{"compound": "Ga₂Ru₃Cr", "space_group": "No. 123", "method": "r²SCAN", "remark": "metallic, and in good metals electrons carry most of the heat", "bulk over shear modulus": 1.95, "longitudinal sound speed [km/s]": 6.11, "transverse sound speed [km/s]": 3.37, "mean sound speed [km/s]": 3.75, "Debye temperature [K]": 471, "minimum lattice thermal conductivity [W/(m K)]": 1.3}
{"compound": "Sc₂SbSe", "space_group": "No. 166", "method": "PET-OMat-S (machine-learned potential)", "formation energy [eV/atom]": -1.3}
{"compound": "Bi₂AgNaS₄", "space_group": "No. 119", "method": "HSE06", "computed least direct gap [eV]": 0.95, "computed band gap with spin-orbit coupling [eV]": 0.06, "computed least direct gap with spin-orbit coupling [eV]": 0.06}
{"compound": "PtCoGeSi", "space_group": "Pmn21", "method": "PBEsol", "bulk modulus [GPa]": 186}